Calculated properties

- Ca2La12PtTe13 in R-3: r2SCAN+rVV10 cell volume V (hexagonal axes, 84 atoms) 2791 Å³
- inverse perovskite OSnSr3: PBE cell volume V 138.5 Å³, number of formula units Z 1
- Al2Fe7La3 in R-3m: r²SCAN cell volume V (hexagonal axes, Z = 3) 632.2 Å³, volume per atom 17.56 Å³
- Li2MgPbSe4 in I-4: HSE06 cell volume V (Z = 2) 423.6 Å³
- iron monoaluminide (FeAl) in Pm-3m: RPBE cell volume V 24.50 Å³, number of atoms in the cell 2, volume per atom 12.25 Å³
- AlIn2Sb3 in P3m1: PBE cell volume V (6 atoms) 206.1 Å³, volume per atom 34.35 Å³
- CoGa7Ni2 in I4/mmm: r²SCAN cell volume V 583.2 Å³, number of formula units Z 4
- PdRh2Ga3 in P4/mmm: PBEsol cell volume V 82.56 Å³, number of formula units Z 1, volume per atom 13.76 Å³
- strontium dioxide (SrO2) in Cmcm: r2SCAN+D3(BJ) cell volume V (Z = 4) 205.4 Å³
- C4Cl7N3 in Pm: r2SCAN+D4 cell volume V 326.8 Å³, number of formula units Z 1
- C5MoTi4 in R-3m: r²SCAN cell volume V (hexagonal axes) 304.5 Å³, number of atoms in the cell 30, volume per atom 10.15 Å³
- B2Mn5 in C2/c: r²SCAN (remark: doubtful) cell volume V 298.9 Å³, number of formula units Z 4
- BeLiN in Pnma: r²SCAN cell volume V 103.8 Å³, number of formula units Z 4, volume per atom 8.650 Å³
- CaCrO3 in C2/c: r2SCAN+U cell volume V (Z = 4) 209.6 Å³
- GaInN4Sc2 in R3m: r²SCAN cell volume V (hexagonal axes) 334.9 Å³, number of atoms in the cell 24
- GeSi7 in Cmm2: PET-OMAD-S (machine-learned potential) cell volume V 343.1 Å³, number of formula units Z 2
- InMoTi2 in P4/mmm: r²SCAN cell volume V (4 atoms) 69.56 Å³
- AgBi2F8 in C2/m: r²SCAN cell volume V 306.2 Å³, number of atoms in the cell 22
- GaPt2Y2 in P4/mbm: PET-OMAD-S (machine-learned potential) cell volume V 204.5 Å³, number of formula units Z 2, volume per atom 20.45 Å³
- CdHg2S4Zn in I-42m: PBEsol cell volume V (16 atoms) 375.6 Å³
- Fe4Ge6Sc in Fmm2: r²SCAN cell volume V (Z = 4) 655.6 Å³
- MgSb2Si in Pna21: MACE-MPA-0 (machine-learned potential) cell volume V (16 atoms) 497.5 Å³
- GaSi2Zr in I4/mmm: HSE06 cell volume V (Z = 2) 128.7 Å³
- BrF2In in Imma: r2SCAN+rVV10 cell volume V 286.1 Å³, number of formula units Z 4